formula	space group	functional	resistivity times mean free path along worst axis [×10⁻¹⁶ Ω m²]
Sr2AgZn3	Cm	DFT-r2SCAN	21.3
tetragonal CrNiPdPt	I-4m2, No. 119	DFT-r2SCAN	17.7